Computed values

Experiment gives RuP2 (Pnnm) an optical gap of 0.8 eV (298 K). With DFT-HSE06, we obtain for marcasite-type RuP<sub>2</sub> a calculated minimum direct energy gap of 1.78 eV and a calculated fundamental gap including spin–orbit effects of 1.06 eV.